DFT results

At the SCAN level, In4PTe3 in Pm-3m shows a density of electronic states g(E) within roughly 0.4 eV on either side of the Fermi level of 0.310 states/eV per atom.